compound & symmetry & functional & result \\
\hline
Sb2AsSe2 & C2/m & r²SCAN+rVV10 & unit cell volume 532.0 Å³; number of formula units Z 4 \\
ZnBeO2 & I-42d & r²SCAN+rVV10 & unit-cell volume (16 atoms) 142.4 Å³; volume per atom 8.900 Å³ \\
Lu3Ru2Ge3 & Cmcm & r2SCAN & unit-cell volume (Z = 4) 606.1 Å³ \\
TiZrN2 & P-6m2 & MS-PBEl & conventional cell volume 43.50 Å³; number of formula units Z 1 \\
Ge2In2Te5 & P-3m1 & LDA & conventional cell volume 252.2 Å³; number of formula units Z 1; volume per atom 28.03 Å³ \\
Sr2MgGe2O7 melilite & - & SevenNet-0 (machine-learned potential) & volume of the unit cell (Z = 2) 368.0 Å³ \\
HfZrN & Cmmm & PBE & cell volume 190.2 Å³; number of formula units Z 4 \\
Fe5Ge & Cmmm & r2SCAN & cell volume 145.0 Å³; number of atoms in the cell 12 \\